formula  symmetry  case  theory  remark  result
Zn2MoO4(TeO3)  P21  holes  r2SCAN + spin-orbit coupling  The holes are so heavy that they may hop rather than move in bands, which the calculation assumes  (S²σ/τ)_max at room temperature 9.2 ×10¹⁰ W/(m K² s)
CaOSZn  P6$_{3}$mc, No. 186  n-type conduction  HSE06 + spin-orbit coupling  -  (S²σ/τ)_max at room temperature 2.2 ×10¹⁰ W/(m K² s); (S²σ/τ)_max at T = 600 K 6.0 ×10¹⁰ W/(m K² s); (S²σ/τ)_max at T = 900 K 11 ×10¹⁰ W/(m K² s)
Ba$_{3}$N$_{7}$P$_{3}$  P2/c, No. 13  n-type conduction  HSE06 + spin-orbit coupling  -  (S²σ/τ)_max at room temperature 9.6 ×10¹⁰ W/(m K² s); (S²σ/τ)_max at T = 600 K 17 ×10¹⁰ W/(m K² s); (S²σ/τ)_max at T = 900 K 20 ×10¹⁰ W/(m K² s)
RbF·H$_{2}$O  Pnma, No. 62  p-type conduction  HSE06 + spin-orbit coupling  The holes are so heavy that they may hop rather than move in bands, which the calculation assumes  (S²σ/τ)_max at room temperature 6.6 ×10¹⁰ W/(m K² s); (S²σ/τ)_max at T = 600 K 6.5 ×10¹⁰ W/(m K² s); (S²σ/τ)_max at T = 900 K 5.5 ×10¹⁰ W/(m K² s)
AgIrO$_{8}$S$_{2}$  C2/m, No. 12  p-type conduction  r2SCAN + spin-orbit coupling  -  (S²σ/τ)_max at room temperature 14 ×10¹⁰ W/(m K² s); (S²σ/τ)_max at T = 600 K 16 ×10¹⁰ W/(m K² s); (S²σ/τ)_max at T = 900 K 14 ×10¹⁰ W/(m K² s)
Ca$_{6}$O$_{8}$Pt  Fm$\bar{3}$m, No. 225  n-type conduction  HSE06 + spin-orbit coupling  -  (S²σ/τ)_max at room temperature 10 ×10¹⁰ W/(m K² s); (S²σ/τ)_max at T = 600 K 25 ×10¹⁰ W/(m K² s); (S²σ/τ)_max at T = 900 K 38 ×10¹⁰ W/(m K² s)
AgBiSr$_{2}$  Fm$\bar{3}$m, No. 225  p-type conduction  HSE06 + spin-orbit coupling  -  (S²σ/τ)_max at room temperature 19 ×10¹⁰ W/(m K² s); (S²σ/τ)_max at T = 600 K 56 ×10¹⁰ W/(m K² s); (S²σ/τ)_max at T = 900 K 93 ×10¹⁰ W/(m K² s)
alpha-NaO$_{3}$V  -  p-type conduction  HSE06 + spin-orbit coupling  The holes are so heavy that they may hop rather than move in bands, which the calculation assumes  (S²σ/τ)_max at room temperature 12 ×10¹⁰ W/(m K² s); (S²σ/τ)_max at T = 600 K 15 ×10¹⁰ W/(m K² s); (S²σ/τ)_max at T = 900 K 15 ×10¹⁰ W/(m K² s)
Cu2MgSn3S8  R-3m  electrons  r2SCAN + spin-orbit coupling  The undoped crystal's own electrons and holes change the coefficient by 10 μV/K or more up to 10¹⁹ per cm³ at 900 K, and the second set's often at heavier doping and lower temperature too. Those values hang on the gap, and on giving electrons and holes the same relaxation time. r2SCAN usually makes a gap too narrow. HSE06 gives these bands a gap of 1.40 eV  (S²σ/τ)_max at room temperature 11 ×10¹⁰ W/(m K² s); (S²σ/τ)_max at T = 600 K 29 ×10¹⁰ W/(m K² s); (S²σ/τ)_max at T = 900 K 49 ×10¹⁰ W/(m K² s)
B$_{2}$Li$_{2}$Se$_{5}$  C2/c, No. 15  n-type conduction  HSE06 + spin-orbit coupling  -  (S²σ/τ)_max at room temperature 4.5 ×10¹⁰ W/(m K² s); (S²σ/τ)_max at T = 600 K 11 ×10¹⁰ W/(m K² s); (S²σ/τ)_max at T = 900 K 16 ×10¹⁰ W/(m K² s)
PbSe$_{3}$  P2$_{1}$/m, No. 11  n-type conduction  r2SCAN + spin-orbit coupling  The undoped crystal's own electrons and holes change the coefficient by 10 μV/K or more up to 10¹⁸ per cm³ at 300 K, up to 10¹⁹ at 600 K and up to 10²⁰ at 900 K, and the second set's often at heavier doping and lower temperature too. Those values, of which some even have their sign reversed, hang on the gap, and on giving electrons and holes the same relaxation time. r2SCAN usually makes a gap too narrow. HSE06 gives these bands a gap of 0.39 eV  (S²σ/τ)_max at T = 600 K 22 ×10¹⁰ W/(m K² s); (S²σ/τ)_max at T = 900 K 37 ×10¹⁰ W/(m K² s)
HfMgO$_{6}$Sc$_{2}$  R3, No. 146  p-type conduction  r2SCAN + spin-orbit coupling  The holes are so heavy that they may hop rather than move in bands, which the calculation assumes  (S²σ/τ)_max at room temperature 23 ×10¹⁰ W/(m K² s); (S²σ/τ)_max at T = 600 K 25 ×10¹⁰ W/(m K² s); (S²σ/τ)_max at T = 900 K 23 ×10¹⁰ W/(m K² s)
C7H6CuIN4  C2  holes  r2SCAN + spin-orbit coupling  The undoped crystal's own electrons and holes change the coefficient by 10 μV/K or more up to 10¹⁸ per cm³ at 900 K, and the second set's often at heavier doping and lower temperature too. Those values hang on the gap, and on giving electrons and holes the same relaxation time. r2SCAN usually makes a gap too narrow. HSE06 gives these bands a gap of 2.79 eV; The holes are so heavy that they may hop rather than move in bands, which the calculation assumes  (S²σ/τ)_max at room temperature 3.4 ×10¹⁰ W/(m K² s); (S²σ/τ)_max at T = 600 K 3.1 ×10¹⁰ W/(m K² s); (S²σ/τ)_max at T = 900 K 2.8 ×10¹⁰ W/(m K² s)
AlGaSe$_{3}$  Cc, No. 9  p-type conduction  HSE06 + spin-orbit coupling  -  (S²σ/τ)_max at room temperature 12 ×10¹⁰ W/(m K² s); (S²σ/τ)_max at T = 600 K 23 ×10¹⁰ W/(m K² s); (S²σ/τ)_max at T = 900 K 30 ×10¹⁰ W/(m K² s)
Cl$_{4}$K$_{2}$Pt  P4/mmm, No. 123  n-type conduction  r2SCAN + spin-orbit coupling  -  (S²σ/τ)_max at room temperature 7.6 ×10¹⁰ W/(m K² s); (S²σ/τ)_max at T = 600 K 20 ×10¹⁰ W/(m K² s); (S²σ/τ)_max at T = 900 K 30 ×10¹⁰ W/(m K² s)
Ge$_{4}$O$_{9}$Pb  C2, No. 5  n-type conduction  r2SCAN + spin-orbit coupling  -  (S²σ/τ)_max at room temperature 9.6 ×10¹⁰ W/(m K² s); (S²σ/τ)_max at T = 600 K 19 ×10¹⁰ W/(m K² s); (S²σ/τ)_max at T = 900 K 22 ×10¹⁰ W/(m K² s)
O$_{6}$Sn$_{2}$Ti  P4$_{2}$/mnm, No. 136  n-type conduction  r2SCAN + spin-orbit coupling  -  peak thermoelectric power factor per relaxation time at 600 K for a thermopower magnitude of 100 μV/K or more 15 ×10¹⁰ W/(m K² s)
Au$_{2}$S  Pn$\bar{3}$m, No. 224  p-type conduction  r2SCAN + spin-orbit coupling  -  (S²σ/τ)_max at room temperature 2.9 ×10¹⁰ W/(m K² s); (S²σ/τ)_max at T = 600 K 12 ×10¹⁰ W/(m K² s); (S²σ/τ)_max at T = 900 K 23 ×10¹⁰ W/(m K² s)
Ca2BN2Cl  Pnma  holes  r2SCAN + spin-orbit coupling  -  (S²σ/τ)_max at room temperature 15 ×10¹⁰ W/(m K² s)
AlBBaF$_{2}$O$_{3}$  P6$_{3}$/m, No. 176  n-type conduction  HSE06 + spin-orbit coupling  -  peak thermoelectric power factor per relaxation time at room temperature for a thermopower magnitude of 100 μV/K or more 2.8 ×10¹⁰ W/(m K² s); peak thermoelectric power factor per relaxation time at 600 K for a thermopower magnitude of 100 μV/K or more 7.9 ×10¹⁰ W/(m K² s); peak thermoelectric power factor per relaxation time at 900 K for a thermopower magnitude of 100 μV/K or more 35 ×10¹⁰ W/(m K² s)
BLiO$_{4}$Si  I$\bar{4}$, No. 82  n-type conduction  HSE06 + spin-orbit coupling  -  (S²σ/τ)_max at room temperature 3.1 ×10¹⁰ W/(m K² s); (S²σ/τ)_max at T = 600 K 8.6 ×10¹⁰ W/(m K² s); (S²σ/τ)_max at T = 900 K 16 ×10¹⁰ W/(m K² s)
BaC2  C2/c  holes  r2SCAN + spin-orbit coupling  -  (S²σ/τ)_max at room temperature 21 ×10¹⁰ W/(m K² s); (S²σ/τ)_max at T = 600 K 33 ×10¹⁰ W/(m K² s); (S²σ/τ)_max at T = 900 K 35 ×10¹⁰ W/(m K² s)
chalcopyrite As$_{2}$SiZn  -  p-type conduction  HSE06 + spin-orbit coupling  -  peak thermoelectric power factor per relaxation time at room temperature for a thermopower magnitude of 100 μV/K or more 7.5 ×10¹⁰ W/(m K² s); peak thermoelectric power factor per relaxation time at 600 K for a thermopower magnitude of 100 μV/K or more 31 ×10¹⁰ W/(m K² s)
beta-C$_{2}$O$_{4}$Zn  -  p-type conduction  HSE06 + spin-orbit coupling  -  (S²σ/τ)_max at room temperature 25 ×10¹⁰ W/(m K² s); (S²σ/τ)_max at T = 600 K 47 ×10¹⁰ W/(m K² s); (S²σ/τ)_max at T = 900 K 61 ×10¹⁰ W/(m K² s)
ilmenite-type MgO$_{3}$Si  -  p-type conduction  HSE06 + spin-orbit coupling  -  (S²σ/τ)_max at room temperature 28 ×10¹⁰ W/(m K² s); (S²σ/τ)_max at T = 600 K 44 ×10¹⁰ W/(m K² s); (S²σ/τ)_max at T = 900 K 47 ×10¹⁰ W/(m K² s)
S$_{2}$Sb$_{2}$Se  Pnma, No. 62  n-type conduction  HSE06 + spin-orbit coupling  -  peak thermoelectric power factor per relaxation time at room temperature for a thermopower magnitude of 100 μV/K or more 40 ×10¹⁰ W/(m K² s)
As2SO6  P21212  electrons  r2SCAN + spin-orbit coupling  -  (S²σ/τ)_max at T = 600 K 25 ×10¹⁰ W/(m K² s); (S²σ/τ)_max at T = 900 K 30 ×10¹⁰ W/(m K² s)
O$_{5}$SiSnSr  C2/c, No. 15  p-type conduction  HSE06 + spin-orbit coupling  -  (S²σ/τ)_max at room temperature 15 ×10¹⁰ W/(m K² s); (S²σ/τ)_max at T = 600 K 23 ×10¹⁰ W/(m K² s); (S²σ/τ)_max at T = 900 K 26 ×10¹⁰ W/(m K² s)
Ag2GaBO4  I-4  electrons  HSE06 + spin-orbit coupling  -  (S²σ/τ)_max at room temperature 2.4 ×10¹⁰ W/(m K² s); (S²σ/τ)_max at T = 600 K 6.7 ×10¹⁰ W/(m K² s); (S²σ/τ)_max at T = 900 K 12 ×10¹⁰ W/(m K² s)
Ca$_{5}$Ge$_{3}$  I4/mcm, No. 140  p-type conduction  r2SCAN + spin-orbit coupling  The undoped crystal's own electrons and holes change the coefficient by 10 μV/K or more up to 10²¹ per cm³ at 300 K, up to 10²¹ at 600 K and up to 10²¹ at 900 K, and the second set's often at heavier doping and lower temperature too. Those values, of which some even have their sign reversed, hang on the overlap, and on giving electrons and holes the same relaxation time. r2SCAN can close a real gap. HSE06 gives these bands no gap  (S²σ/τ)_max at room temperature 2.7 ×10¹⁰ W/(m K² s); (S²σ/τ)_max at T = 600 K 2.2 ×10¹⁰ W/(m K² s); (S²σ/τ)_max at T = 900 K 0.28 ×10¹⁰ W/(m K² s)
cubic Ba2PrSbO6  Fm-3m  CB electrons  r2SCAN + spin-orbit coupling  -  peak thermoelectric power factor per relaxation time at room temperature for a thermopower magnitude of 100 μV/K or more 3.6 ×10¹⁰ W/(m K² s)
CeLi$_{2}$N$_{2}$  P$\bar{3}$m1, No. 164  n-type conduction  HSE06 + spin-orbit coupling  The electrons are so heavy that they may hop rather than move in bands, which the calculation assumes  (S²σ/τ)_max at room temperature 21 ×10¹⁰ W/(m K² s)